DFT results

With r²SCAN, we obtain for Co$_{2}$IrNi in P3m1, no. 156 (remark: another spin order may be lower) a net magnetic moment of 5.10 μB per formula unit.

Calculations on BaAgAs in P63/mmc with r²SCAN yield a net magnetic moment of 0.00 μB per formula unit.

With r²SCAN, we obtain for CrO$_{5}$TlV in Pmn2$_{1}$, no. 31 (remark: another spin order may be lower) a net magnetic moment of 2.0 μB per formula unit.

With r²SCAN, we obtain for Pa2AsN2 in P-3m1 a net magnetic moment of 0.93 μB per formula unit.